Calculated properties

| formula | space group | functional | result |
|---|---|---|---|
| beta1-NiZn | P4/mmm | PET-OMat-S (machine-learned potential) | unit cell volume (Z = 1) 24.03 Å³; volume per atom 12.01 Å³ |
| Cd2 Hg1 Se1 Te2 | P3m1 | GGA-PBE | unit cell volume 204.3 Å³; number of formula units Z 1; volume per atom 34.04 Å³ |